{"compound": "Ga2Mg2Se2S3", "space_group": "P-3m1, trigonal", "method": "r2SCAN+rVV10", "formation energy relative to the convex hull [meV/atom]": 2, "atomization energy per atom [eV/atom]": 3.89, "density ρ [g/cm^3]": 3.83}
{"compound": "CmMnAsO", "space_group": "P4/nmm", "method": "r²SCAN", "formation energy relative to the convex hull [meV/atom]": 0.0, "atomization energy per atom [eV/atom]": 5.22, "density ρ [g/cm^3]": 9.10, "net magnetisation [μB per formula unit]": 0.00, "ΔHf (incl. SOC) [eV/atom]": -2.024}
{"compound": "LiTlB2F8", "space_group": "R-3, rhombohedral", "method": "r²SCAN", "formation energy relative to the convex hull [meV/atom]": 0.0, "atomization energy per atom [eV/atom]": 4.93, "density ρ [g/cm^3]": 4.19, "ΔHf (incl. SOC) [eV/atom]": -2.987}
{"compound": "Ba4SbAsI2", "space_group": "P2/m", "method": "r2SCAN+rVV10", "formation energy relative to the convex hull [meV/atom]": 8, "atomization energy per atom [eV/atom]": 3.91, "density ρ [g/cm^3]": 4.80, "ΔHf (incl. SOC) [eV/atom]": -1.700}
{"compound": "Tc3K2S6", "space_group": "C2/c, monoclinic", "method": "r²SCAN", "formation energy relative to the convex hull [meV/atom]": 0.0, "atomization energy per atom [eV/atom]": 4.48, "density ρ [g/cm^3]": 3.90}
{"compound": "Pr4Na2O2Cl9", "space_group": "P21/m, monoclinic", "method": "r²SCAN", "remark": "4f levels left out", "formation energy relative to the convex hull [meV/atom]": 34, "density ρ [g/cm^3]": 3.76, "total magnetic moment μ_tot excluding 4f electrons [μB per formula unit]": 1}
{"compound": "SrCu2(BO3)2", "space_group": "I4/mcm", "method": "r²SCAN", "formation energy relative to the convex hull [meV/atom]": 35, "atomization energy per atom [eV/atom]": 5.65, "density ρ [g/cm^3]": 4.08, "lab value": "SrCu2(BO3)2 (tetragonal, I-42m): density 4.1 g/cm³"}
{"compound": "As2Se3", "space_group": "P-3m1", "method": "r2SCAN+rVV10", "formation energy relative to the convex hull [meV/atom]": 39, "atomization energy per atom [eV/atom]": 2.94, "density ρ [g/cm^3]": 5.50, "lab value": "As2Se3 (amorphous): density 4.63 g/cm³; As2Se3 (phase not stated): cohesive energy 2.93 eV per atom (heats of formation)"}